Computed values

Yb-211 (CuYb₂BaO₅) by PBEsol => net magnetic moment 1.10 μB/formula unit
hexagonal AsVSe₄ (space group P-6m2) by r2SCAN+rVV10 (remark: another spin order may be lower) => net magnetic moment 1.00 μB/formula unit
monoclinic ZrNa₂Cl₆ (space group P2₁/c) by r2SCAN => net magnetic moment 0.00 μB/formula unit
AgMgGaTe3 (space group Cc) by r2SCAN+rVV10 => net magnetic moment 0.00 μB/formula unit